DFT results

r²SCAN gives RhSb (Pnma) a mean E<sub>vac</sub> for a set of vacancies of 1.08 eV. r²SCAN+rVV10 with HSE06 band edges gives an Ag vacancy defect in AgBaSb (P6<sub>3</sub>/mmc) (Δμ at the growth limit of lowest defect ΔH<sub>f</sub>) a charge-state 0 formation energy (E<sub>F</sub> at the VB maximum) of 0.06 eV and a charge-state -1 formation energy (E<sub>F</sub> at the VB maximum) of 0.07 eV. r²SCAN+rVV10 with HSE06 band edges gives ferroelectric orthorhombic ZrO<sub>2</sub> (110) on rhombohedral Al<sub>2</sub>O<sub>3</sub> (01-12) a ΔE<sub>v</sub> (ZrO<sub>2</sub> relative to Al<sub>2</sub>O<sub>3</sub>) of 0.72 eV and a ΔE<sub>c</sub> (ZrO<sub>2</sub> relative to Al<sub>2</sub>O<sub>3</sub>) of -1.98 eV. HSE predicts that a (0 1 1) slab of sodium orthostannate (P-1) (outermost layer Na, subsurface NaO, from the bulk band edges) has a surface ionization energy of 5.54 eV. GGA-PBEsol gives NaAgGa2S4 (I-42m) (remark: doubtful) an orientationally averaged electronic relative permittivity ε<sub>r</sub>,∞ of 5.919 and an orientationally averaged refractive index in the long-wavelength limit of 2.433. r²SCAN gives Ba<sub>2</sub>CaGa<sub>2</sub>O<sub>6</sub> (I4/mmm) an electron DOS mass m<sub>de</sub> of 0.42 m₀, a 300 K effective density of conduction-band states N<sub>C</sub> of 6.9e+18 cm⁻³, an energy of the next conduction band above the lowest one of 1.60 eV, a hole eff. mass of 1.2 m₀, a hole DOS mass m<sub>dh</sub> of 2.2 m₀ and a N<sub>V</sub> (300 K) of 8.3e+19 cm⁻³. r²SCAN+rVV10 predicts that a (0001) slab of In<sub>3</sub>Se<sub>4</sub> (R-3m) (outermost layer Se, subsurface In) has an energy per unit area to cleave the crystal of 17.6 meV Å⁻² and an isotropic part of the surface stress tensor (positive for tension) of 0.2 N/m. r²SCAN gives ramsdellite titanium dioxide (Pnma) an average phonon frequency of the Ti atoms of 289 cm^-1 and an average phonon frequency of the O atoms of 448 cm^-1. r²SCAN+rVV10 predicts that Cs<sub>2</sub>DyLuS<sub>4</sub> (P-3m1) (remark: 4f levels left out) has a formation energy relative to the convex hull of 2 meV atom⁻¹ and a crystallographic density D<sub>x</sub> of 5.45 g/cc. r²SCAN predicts that Ag<sub>2</sub>Cl<sub>2</sub>F<sub>2</sub>Hg (C2/m) has a m<sub>h</sub>* along b of 0.80 m₀, an effective hole mass along a direction 16° from the a axis of 3.1 m₀ and an effective mass of holes at 16° to the ab-plane normal of 22 m₀. r²SCAN predicts that Al<sub>3</sub>HfNiRh<sub>2</sub>Ti<sub>2</sub> (Amm2) has an electron occupation of the 5d subshell per hafnium atom of 3.0, an occupied Hf 5d band centre relative to E<sub>F</sub> of -2.73 eV, an electron occupation of the 3d subshell per titanium atom of 2.8, an occupied Ti 3d band centre relative to E<sub>F</sub> of -2.00 eV, an electron occupation of the 3d subshell per nickel atom of 8.9 and an occupied Ni 3d band centre relative to E<sub>F</sub> of -2.31 eV. r²SCAN predicts that InO<sub>12</sub>Ru<sub>2</sub>Sr<sub>6</sub> (C2/m) has a net magnetic moment μ of 0.24 μB/atom. r²SCAN predicts that F<sub>6</sub>LiPdRb<sub>2</sub> (I4/mmm) has a net magnetic moment μ of 0.00 μB/atom. r²SCAN+rVV10 predicts that La<sub>4</sub>Pd<sub>3</sub>Sb<sub>8</sub> (P-4m2) has an unscreened Drude plasma energy of 3.42 eV, a minimum principal-axis bare plasma energy ħω_p,min of 1.07 eV, a first (lowest) plasmon energy of 13.82 eV, a negative of the ratio of the real to the imaginary part of the permittivity at 633 nm of 0.20, a solar absorptance α<sub>s</sub> (opaque) of 43 % and a fraction of daylight transmitted by a 10-nm-thick film of 42 %. r²SCAN predicts that Al<sub>3</sub>V<sub>13</sub> (Amm2) has a stiffness coefficient c<sub>11</sub> of 244 GPa, a stiffness coefficient c<sub>12</sub> of 107 GPa, a stiffness coefficient c<sub>13</sub> of 65.7 GPa, a stiffness coefficient c<sub>22</sub> of 218 GPa, a stiffness coefficient c<sub>23</sub> of 105 GPa and a stiffness coefficient c<sub>33</sub> of 273 GPa. r²SCAN shifted to the HSE06 gap gives AuCrSe2 (R-3m) a calculated excess of the optical onset over the energy gap of 0.90 eV, a direct-transition absorption onset at α = 10 × 10⁴ cm⁻¹ of 2.24 eV, an optical absorption coefficient for vertical transitions at a wavelength of 589 nm of 1.6 per μm and a theoretical maximum power conversion efficiency of a 0.5 μm thick solar cell from direct absorption of 10.2 %. HSE gives the (100) surface of Rh2InSn (I4/mmm) (6.5 Å film) an average DOS within approximately ±0.2 eV of the Fermi level of 0.463 states/eV per atom. r²SCAN+rVV10 predicts that Er<sub>6</sub>MnTe<sub>2</sub> (P-62m) (remark: metallic, and in good metals electrons carry most of the heat) has a Pugh's ductility index (B/G) of 1.71, a compressional wave velocity of 3.43 km s⁻¹, a transverse wave speed c<sub>T</sub> of 1.97 km s⁻¹, an average elastic wave velocity v<sub>m</sub> of 2.19 km s⁻¹, a T<sub>Debye</sub> of 220 K and an amorphous limit of the lattice thermal conductivity of 0.47 W m-1 K-1. PBEsol+D3(BJ) predicts that Ba<sub>2</sub>Cd<sub>2</sub>Cu<sub>2</sub>S<sub>5</sub> (C2/m) has a heat of formation of -1.24 eV/atom. r²SCAN predicts that Nb2NiZn (P4/mmm) has a maximum ρλ over the transport axes of 16.1 ×10⁻¹⁶ Ω m². r²SCAN gives Fe<sub>3</sub>GaPt<sub>4</sub> (Pmmm) an elastic shear modulus of 74 GPa and a Young's modulus of 199 GPa. r²SCAN gives Cu<sub>4</sub>Sc<sub>2</sub>Zn<sub>5</sub> (Fmmm) a nearest-neighbour spacing d(Zn–Zn) of 2.42 angstrom, a distance between the nearest copper and zinc atoms of 2.44 angstrom and a distance between the nearest scandium and copper atoms of 2.83 angstrom. r²SCAN predicts that Ge<sub>2</sub>Mg<sub>2</sub>Sr (I4/mmm) has a free-carrier plasma frequency of 2.79 eV, a Fermi velocity v<sub>F</sub> (rms) of 5.58 ×10⁵ m/s, a ρλ of 36.9 ×10⁻¹⁶ Ω m², a minimum plasma frequency of 2.75 eV, a maximum plasma energy ħω_p of 2.88 eV and an electrical resistivity times electron mean free path (ρ·λ) for transport along the best axis of 32.8 ×10⁻¹⁶ Ω m². r²SCAN with HSE06 band edges predicts that a La vacancy defect in BaLa<sub>2</sub>O<sub>5</sub>Pt (P4/mbm) (remark: further charges may be stable) has a 0–0 transition energy for electron capture starting from charge state -2 of 2.84 eV, a reorganization energy for electron capture by the q = -2 defect of 0.64 eV, a mean phonon energy of the q → q − 1 electron-capture transition with q = -2 of 66 meV, a Huang–Rhys factor (lower bound) for electron capture in the -2 charge state of 9.7, a classical electron capture barrier for charge state -2 of 1.87 eV and a luminescence band maximum for radiative capture of an electron by the defect with charge -2 of 2.19 eV.